Calculations on Ni3GaC (Pm-3m) with r2SCAN yield a net moment per formula unit of 0.00 μB. Calculations on hexagonal SiHBr$_{3}$ (P6$_{3}$) with r²SCAN+D4 yield a net magnetic moment of 0.00 μB per formula unit. Calculations on monoclinic Co$_{6}$Cu (C2/m) with PBEsol+SOC (remark: another spin order may be lower) yield a magnetic moment of 9.61 μB per formula unit. With r2SCAN, we obtain for Sr2CuO3 (Immm) a net magnetic moment of 0.00 μB per formula unit. Calculations on orthorhombic FeIn$_{2}$ (Fddd) with WC (remark: not the ground state) yield a net magnetic moment of 1.80 μB per formula unit. With r²SCAN+U, we obtain for monoclinic Ru$_{2}$VO$_{4}$F$_{2}$ (Pc) (remark: the magnetic order is undecided) a net moment per formula unit of 0.00 μB. With PBE+U, we obtain for Ni2VP2O9 (I4cm) (remark: another spin order may be lower) a magnetic moment of 3.00 μB/formula unit. With HSE06, we obtain for V2O5 (P4122) a total magnetic moment per formula unit of 0.00 μB. With SOGGA, we obtain for tetragonal LaFeSnN (P4/nmm) (remark: another spin order may be lower) a magnetic moment of 2.14 μB per formula unit. With vdW-DF-cx, we obtain for orthorhombic KNaSe (Pnma) a total spin moment per formula unit of 0.00 μB. With MS2, we obtain for trigonal MnI$_{2}$ (manganese(II) iodide) (P$\bar{3}$m1) (remark: in its own antiferromagnetic order) a magnetic moment per formula unit of 0.00 μB. Calculations on cubic PdSe$_{2}$ (palladium diselenide) (Pa$\bar{3}$) with r2SCAN yield a total magnetic moment per formula unit of 0.00 μB.